Computed values

C11H18O3S2 in P21 | r2SCAN+rVV10 | occupation n_3p per S atom 4.0 | centroid of the occupied S 3p PDOS (E$_{VBM}$ = 0) -2.32 eV